Computed values

r2SCAN+U predicts that Cu3B7O13Br [F-43c] has a Cu 3d orbital occupancy per atom of 9.2, an occupied Cu 3d band centre relative to the VBM of -3.95 eV, a B 2p orbital occupancy per atom of 1.0, an occupied B 2p band centre relative to the VBM of -6.52 eV, an O 2p orbital occupancy per atom of 4.9 and an occupied O 2p band centre relative to the VBM of -4.40 eV.
r2SCAN+rVV10 with HSE06 band edges predicts that Br_Se in 3R-WSe2 (site 3a at 0 0 0.42, in the growth that favours it most) has a formation energy in the +1 charge state with the Fermi level at the valence band maximum of 0.78 eV and a formation energy in the 0 charge state with the Fermi level at the valence band maximum of 2.14 eV.
r²SCAN gives Cu3(SeO3)2Cl2 [P-1] an E above hull of 0.0 meV atom⁻¹, an energy of cohesion of 3.58 eV/atom and a ρ_calc of 4.18 g cm⁻³.
r2SCAN+rVV10 gives the face-centered cubic Ag(110)/cubic ZnSe(110) interface (remark: this method failed a lab check: work of separation) a work of separation (WoS) of 0.826 J m⁻².
PBEsol+SOC gives Mn2RuAl3 [P4/mmm] a N(E) within ~0.4 eV of E_F of 0.793 states/eV per atom, a highest spin magnetic moment among all atomic sites of 2.420 μB and a max. abs. orbital moment on a single atom of 0.040 μB.
r2SCAN shifted to the HSE06 gap gives Fr2KCuF6 [Fm-3m] a photon energy hν at the 10 per micron onset of direct absorption of 4.29 eV, an optical absorption coefficient for vertical transitions at a wavelength of 589 nm of 0.00 per μm and an ideal solar cell efficiency for a 0.5 μm thick absorber with direct absorption only of 0.0 %.
r²SCAN predicts that MgTiIrIn [F-43m] has an electron effective mass m_n* (density of states) of 5.0 m_0, an electron effective density of states (Nc) at 300 K of 2.8e+20 cm⁻³, an energy offset of the second conduction band from the first of 0.17 eV, a m_h of 0.88 m_0, a density-of-states mass m_d* for holes of 3.7 m_0 and an effective valence band density of states (300 K) of 1.7e+20 cm⁻³.
r²SCAN predicts that ZrMoN [P4/nmm] has a colour parameter L* of 71, a CIE 1976 a* coordinate of 2, a CIE b* of -7 and a C* of 7.